Calculated properties

Task: estimate the r2SCAN + SOC result for holes in AlF<sub>6</sub>LiSr (LiSAF) (remark: The holes are so heavy that they may hop rather than move in bands, which the calculation assumes).
Answer: peak τ-scaled power factor σS²/τ at 300 K 6.3 ×10¹⁰ W/(m K² s), peak τ-scaled power factor σS²/τ at 600 K 6.7 ×10¹⁰ W/(m K² s) and peak τ-scaled power factor σS²/τ at 900 K 6.7 ×10¹⁰ W/(m K² s)

Q: What does HSE06 + SOC give for holes in benitoite-type BaO<sub>9</sub>Si<sub>3</sub>Ti?
A: The peak τ-scaled power factor σS²/τ at 300 K is 13 ×10¹⁰ W/(m K² s), the peak τ-scaled power factor σS²/τ at 600 K is 26 ×10¹⁰ W/(m K² s) and the peak τ-scaled power factor σS²/τ at 900 K is 32 ×10¹⁰ W/(m K² s).

Q: What does r2SCAN + SOC give for holes in chalcopyrite BCuSe<sub>2</sub>?
A: The peak τ-scaled power factor σS²/τ at 300 K is 12 ×10¹⁰ W/(m K² s), the peak τ-scaled power factor σS²/τ at 600 K is 38 ×10¹⁰ W/(m K² s) and the peak τ-scaled power factor σS²/τ at 900 K is 59 ×10¹⁰ W/(m K² s).

Task: estimate the HSE06 + SOC result for electrons in AsH<sub>4</sub>NO<sub>2</sub> (space group P2<sub>1</sub>/c).
Answer: peak τ-scaled power factor σS²/τ at 300 K 17 ×10¹⁰ W/(m K² s), peak τ-scaled power factor σS²/τ at 600 K 39 ×10¹⁰ W/(m K² s) and peak τ-scaled power factor σS²/τ at 900 K 58 ×10¹⁰ W/(m K² s)

Task: estimate the r2SCAN + SOC result for holes in NbS<sub>4</sub>Tl<sub>3</sub> (space group I-43m).
Answer: peak τ-scaled power factor σS²/τ at 300 K 26 ×10¹⁰ W/(m K² s), peak τ-scaled power factor σS²/τ at 600 K 45 ×10¹⁰ W/(m K² s) and peak τ-scaled power factor σS²/τ at 900 K 54 ×10¹⁰ W/(m K² s)

Task: estimate the r2SCAN + SOC result for holes in Ca<sub>2</sub>NNbO<sub>3</sub> (space group Cmc2<sub>1</sub>) (remark: The holes are so heavy that they may hop rather than move in bands, which the calculation assumes).
Answer: peak τ-scaled power factor σS²/τ at 300 K 20 ×10¹⁰ W/(m K² s), peak τ-scaled power factor σS²/τ at 600 K 30 ×10¹⁰ W/(m K² s) and peak τ-scaled power factor σS²/τ at 900 K 30 ×10¹⁰ W/(m K² s)

Task: estimate the HSE06 + SOC result for electrons in LaSe<sub>2</sub> (space group P2<sub>1</sub>/c).
Answer: peak τ-scaled power factor σS²/τ at 300 K 2.5 ×10¹⁰ W/(m K² s), peak τ-scaled power factor σS²/τ at 600 K 7.4 ×10¹⁰ W/(m K² s) and peak τ-scaled power factor σS²/τ at 900 K 14 ×10¹⁰ W/(m K² s)

Q: What does HSE06 + SOC give for electrons in BaP3 (space group C2/m)?
A: The peak τ-scaled power factor σS²/τ at 300 K is 4.9 ×10¹⁰ W/(m K² s), the peak τ-scaled power factor σS²/τ at 600 K is 12 ×10¹⁰ W/(m K² s) and the peak τ-scaled power factor σS²/τ at 900 K is 21 ×10¹⁰ W/(m K² s).

Q: What does HSE06 + SOC give for electrons in AuBaSbSr (space group F-43m)?
A: The peak τ-scaled power factor σS²/τ at 300 K is 23 ×10¹⁰ W/(m K² s), the peak τ-scaled power factor σS²/τ at 600 K is 72 ×10¹⁰ W/(m K² s) and the peak τ-scaled power factor σS²/τ at 900 K is 120 ×10¹⁰ W/(m K² s).

Q: What does r2SCAN + SOC give for holes in CaNbVO6 (space group P-31c)?
A: The peak τ-scaled power factor σS²/τ at 300 K is 21 ×10¹⁰ W/(m K² s), the peak τ-scaled power factor σS²/τ at 600 K is 28 ×10¹⁰ W/(m K² s) and the peak τ-scaled power factor σS²/τ at 900 K is 30 ×10¹⁰ W/(m K² s).

Task: estimate the HSE06 + SOC result for electrons in Bi<sub>2</sub>GeS<sub>4</sub> (space group R-3m).
Answer: peak τ-scaled power factor σS²/τ at 300 K 2.7 ×10¹⁰ W/(m K² s), peak τ-scaled power factor σS²/τ at 600 K 6.3 ×10¹⁰ W/(m K² s) and peak τ-scaled power factor σS²/τ at 900 K 14 ×10¹⁰ W/(m K² s)

Q: What does r2SCAN + SOC give for holes in Bi<sub>2</sub>O<sub>4</sub>Zn (space group C2/m)?
A: The maximum power factor per unit relaxation time (PF/τ) for Seebeck magnitudes ≥ 100 μV/K at 300 K is 4.6 ×10¹⁰ W/(m K² s).

Q: What does r2SCAN + SOC give for holes in Cd<sub>3</sub>SeTe<sub>2</sub> (space group Cc) (remark: The undoped crystal's own electrons and holes change the coefficient by 10 μV/K or more up to 10¹⁸ per cm³ at 900 K, and the second set's often at heavier doping and lower temperature too. Those values hang on the gap, and on giving electrons and holes the same relaxation time. r2SCAN usually makes a gap too narrow. HSE06 gives these bands a gap of 1.23 eV)?
A: The peak τ-scaled power factor σS²/τ at 300 K is 6.0 ×10¹⁰ W/(m K² s), the peak τ-scaled power factor σS²/τ at 600 K is 18 ×10¹⁰ W/(m K² s) and the peak τ-scaled power factor σS²/τ at 900 K is 30 ×10¹⁰ W/(m K² s).

Q: What does HSE06 + SOC give for holes in sodalite-type Al<sub>6</sub>O<sub>16</sub>Sr<sub>4</sub>W (space group I-43m)?
A: The peak τ-scaled power factor σS²/τ at 300 K is 5.2 ×10¹⁰ W/(m K² s), the peak τ-scaled power factor σS²/τ at 600 K is 11 ×10¹⁰ W/(m K² s) and the peak τ-scaled power factor σS²/τ at 900 K is 14 ×10¹⁰ W/(m K² s).

Task: estimate the r2SCAN + SOC result for holes in perovskite CaO<sub>3</sub>Sn.
Answer: peak τ-scaled power factor σS²/τ at 300 K 14 ×10¹⁰ W/(m K² s), peak τ-scaled power factor σS²/τ at 600 K 22 ×10¹⁰ W/(m K² s) and peak τ-scaled power factor σS²/τ at 900 K 23 ×10¹⁰ W/(m K² s)

Task: estimate the r2SCAN + SOC result for holes in Ba<sub>3</sub>Bi<sub>2</sub>O<sub>9</sub>Sr (space group P-3m1) (remark: The undoped crystal's own electrons and holes change the coefficient by 10 μV/K or more up to 10¹⁸ per cm³ at 600 K and up to 10²⁰ at 900 K, and the second set's often at heavier doping and lower temperature too. Those values, of which some even have their sign reversed, hang on the gap, and on giving electrons and holes the same relaxation time. r2SCAN usually makes a gap too narrow).
Answer: peak τ-scaled power factor σS²/τ at 300 K 29 ×10¹⁰ W/(m K² s), peak τ-scaled power factor σS²/τ at 600 K 44 ×10¹⁰ W/(m K² s) and peak τ-scaled power factor σS²/τ at 900 K 51 ×10¹⁰ W/(m K² s)